Calculated properties

Q: What does r²SCAN give for Sr3Ir2Ge3 (space group #63)?
A: The E_f is -0.63 eV per atom.